{"formula": "hexagonal strontium niobium oxide Sr4Nb2O9", "sg": "P63/m, #176", "case": "Cl_O defect, 12i site at (0.08, 0.35, 0.6)", "xc": "r²SCAN with HSE06 band edges", "ZPL energy for hole capture by the 0 charge state [eV]": 3.90, "lattice relaxation energy for hole capture by the 0 charge state [eV]": 1.19, "average phonon energy ⟨ħω⟩ for hole trapping at a defect of charge 0 [meV]": 61, "Eem (radiative h⁺ capture, initial charge 0) [eV]": 2.71, "full width at half maximum of the emission band at room temperature for hole capture at charge 0 [eV]": 0.70}
{"formula": "Zn4Ga3Al", "sg": "C2/m", "xc": "r²SCAN", "resistivity–mean free path product along the worst axis [×10⁻¹⁶ Ω m²]": 13.5}
{"formula": "Fr2NaPuCl6", "sg": "Fm-3m", "xc": "HSE", "calculated bandgap energy [eV]": 3.77}
{"formula": "cubic Ca6FNSn2", "sg": "Fm-3m, #225", "case": "300 K", "xc": "r²SCAN", "median mean free path (MFP) of heat-conducting phonons [nm]": 18, "median velocity of the phonons responsible for heat conduction [km s⁻¹]": 2.4, "median lifetime of heat-carrying phonons [ps]": 7.9}
{"formula": "monoclinic Ba6S5Te", "sg": "C2/m, #12", "xc": "r²SCAN+rVV10", "formation energy from the elements [eV/atom]": -2.37}
{"formula": "monoclinic Cu4S6SiSn", "sg": "Cm, #8", "xc": "PET-OMat-S (machine-learned potential)", "remark": "without LO-TO splitting", "highest Γ-point phonon frequency [cm^-1]": 500}
{"formula": "monoclinic barium lanthanum niobium oxide Ba2LaNbO6", "sg": "C2/m, #12", "case": "conduction electrons", "xc": "r²SCAN + SOC", "Seebeck coefficient at 900 K and a carrier concentration of 1e+18 cm⁻³ [μV/K]": -751, "Seebeck coefficient at 900 K and a carrier concentration of 1e+19 cm⁻³ [μV/K]": -553, "Seebeck coefficient at 900 K and a carrier concentration of 1e+20 cm⁻³ [μV/K]": -357, "Seebeck coefficient at 900 K and a carrier concentration of 1e+21 cm⁻³ [μV/K]": -175}
{"formula": "La2Pd5Al3", "sg": "Ibam", "xc": "r²SCAN", "ε2 at 3 eV excluding the intraband (Drude) term": 9.4, "ε2 at 5 eV excluding the intraband (Drude) term": 6.2}
{"formula": "orthorhombic FH4K5", "sg": "Immm, #71", "xc": "HISS", "calculated bandgap energy [eV]": 5.18}
{"formula": "orthorhombic strontium calcium telluride SrCa2Te3", "sg": "Immm, #71", "case": "300 K", "xc": "r²SCAN+rVV10", "50% thermal conductivity accumulation frequency [cm^-1]": 47, "90% thermal conductivity accumulation frequency [cm^-1]": 92}
{"formula": "Dy2Ni2In", "sg": "Cmmm", "xc": "r²SCAN", "NN Ni–Ni separation [Å]": 2.40, "first-neighbor distance r(Dy–Ni) [Å]": 2.80, "first-neighbor distance r(Ni–In) [Å]": 2.84}
{"formula": "MgBe2Se3", "sg": "Cc", "case": "neutral Be vacancy, site 4a at 0.5 0.24 0.99, Be-rich", "xc": "r²SCAN", "ΔM_tot [Bohr magnetons]": 0.0}
{"formula": "monoclinic gold oxide AuO", "sg": "C2/c, #15", "case": "holes", "xc": "HSE06 + SOC", "Seebeck coefficient at 900 K and a carrier concentration of 1e+18 cm⁻³ [μV/K]": 21, "Seebeck coefficient at 900 K and a carrier concentration of 1e+19 cm⁻³ [μV/K]": 26, "Seebeck coefficient at 900 K and a carrier concentration of 1e+20 cm⁻³ [μV/K]": 66, "Seebeck coefficient at 900 K and a carrier concentration of 1e+21 cm⁻³ [μV/K]": 99}
{"formula": "monoclinic Ni4O12Sb2Zn3", "sg": "C2/c, #15", "xc": "r²SCAN+U", "separation of the two highest valence bands in the VBM spin channel [eV]": 0.17}
{"formula": "orthorhombic lutetium ruthenium hydride LuRuH4", "sg": "Ama2, #40", "xc": "HSE", "calculated bandgap energy [eV]": 0.00}
{"formula": "monoclinic intermetallic Mg3InGa", "sg": "P21/m, #11", "xc": "r²SCAN", "450 nm reflectance [%]": 86, "550 nm reflectance [%]": 85, "633 nm reflectance [%]": 83, "650 nm reflectance [%]": 84}
{"formula": "monoclinic intermetallic CaMg3Sn2", "sg": "C2/m, #12", "xc": "r²SCAN", "Ca 3d PDOS at EF (states/eV/Ca atom)": 0.21, "Sn 5s PDOS at EF (states/eV/Sn atom)": 0.011, "Sn 5p PDOS at EF (states/eV/Sn atom)": 0.55}
{"formula": "C10H12O14Y2", "sg": "P-1", "xc": "r²SCAN+rVV10", "average vibrational frequency of the yttrium atoms [cm^-1]": 184, "average vibrational frequency of the hydrogen atoms [cm^-1]": 1669, "average vibrational frequency of the carbon atoms [cm^-1]": 922, "average vibrational frequency of the oxygen atoms [cm^-1]": 487}
{"formula": "orthorhombic tungsten titanium molybdenum sulfide WTiMo2S8", "sg": "Imm2, #44", "case": "Ti_Mo^{×} defect, 24-atom supercell, referenced to the pure elements", "xc": "PET-OMat-S (machine-learned potential)", "remark": "doubtful: it includes the strain energy of another functional's geometry", "ΔEf [eV]": -0.43}
{"formula": "Ag2ScInSe4", "sg": "I-4", "xc": "r²SCAN+rVV10", "energy above the hull (EAH) [meV/atom]": 99, "E_coh per atom [eV/atom]": 3.79, "density [g/cm^3]": 5.24}
{"formula": "tetragonal intermetallic Mg3AuAg2", "sg": "P4/mmm, #123", "xc": "EAM (force field)", "min. optical phonon freq. at Γ (imag. as negative) [cm^-1]": 79.28}
{"formula": "orthorhombic intermetallic CePdZn", "sg": "Pnma, #62", "xc": "r²SCAN", "ωp [eV]": 3.21, "rms Fermi velocity ⟨v_F²⟩^(1/2) [×10⁵ m/s]": 2.82, "λ × ρ0 [×10⁻¹⁶ Ω m²]": 15.6, "lowest plasma frequency ωp [eV]": 2.34, "maximum Drude plasma frequency [eV]": 3.72, "ρ0λ along the best axis [×10⁻¹⁶ Ω m²]": 11.6}
{"formula": "tetragonal vanadium ruthenium zinc silicide V2Ru4ZnSi", "sg": "P4/nmm, #129", "case": "SL with (m, n) = (2, 2)", "xc": "AM05", "remark": "doubtful: it includes the strain energy of another functional's geometry", "formation energy from the elements [eV/atom]": -0.48}
{"formula": "monoclinic As2Fe2H2O10Pb", "sg": "C2/m, #12", "xc": "r²SCAN+U", "elastic constant C44 [GPa]": 48.8, "elastic constant C55 [GPa]": 50.0, "elastic constant C66 [GPa]": 48.6, "elastic constant C15 [GPa]": 20.4, "elastic constant C25 [GPa]": 3.0, "elastic constant C35 [GPa]": -4.4}
{"formula": "HfCo4In", "sg": "F-43m", "xc": "r²SCAN", "perceptual lightness L*": 81, "a*": 2, "b*": 4, "C*ab": 4}
{"formula": "cubic intermetallic LiScAuIn", "sg": "F-43m, #216", "xc": "GGA-PBEsol", "remark": "doubtful", "average high-frequency dielectric constant": 21.19, "isotropically averaged refractive index n(λ → ∞)": 4.604}
{"formula": "rhombohedral BeMg3S3Se", "sg": "R3m, #160", "xc": "PET-OMat-S (machine-learned potential)", "min. optical phonon freq. at Γ (imag. as negative) [cm^-1]": 41.37}
{"formula": "triclinic C16H12MnN2O4 (011) surface", "sg": "P-1, #2", "case": "NH termination above H (out of CH), C, C, 2 C (out of C2H) and H, from the bulk band edges", "xc": "HSE", "surface electron affinity χ [eV]": 4.16}
{"formula": "a-Nb28.57O71.43", "case": "O_i defect, arithmetic mean over sites, Fermi level at EV, with respect to molecular O2", "xc": "r²SCAN", "remark": "the same calculation in HSE06 failed its lab check; a learned potential made the glass", "ΔEf (charge state +1) [eV]": -0.20, "ΔEf (charge state 0) [eV]": 0.69, "ΔEf (charge state -1) [eV]": 2.34, "ΔEf (charge state -2) [eV]": 3.04}
{"formula": "eta-carbide CMn3Mo3", "xc": "r²SCAN", "fractional change in magnetic moment per fractional change in volume": 1.79, "bulk modulus of elasticity [GPa]": 181}
{"formula": "monoclinic silver manganese chromium sulfide Ag2MnCr2S6", "sg": "C2/m, #12", "xc": "HSE", "maximum spin magnetic moment on a single atom [Bohr magnetons]": 3.481}
{"formula": "rhombohedral Na3PO4·3H2O", "sg": "R3, #146", "xc": "r²SCAN", "V/N [A^3/atom]": 8.9}